{"compound": "KAuS2", "space_group": "P4/mbm, No. 127", "system": "element: K", "method": "PBEsol, harmonic, at constant volume", "harmonic heat capacity at 298 K by PBEsol [J/(mol K)]": 92.4}
{"compound": "Na2TiF6", "space_group": "P-31m", "method": "PBEsol, harmonic, at constant volume", "harmonic heat capacity at 298 K by PBEsol [J/(mol K)]": 190.8}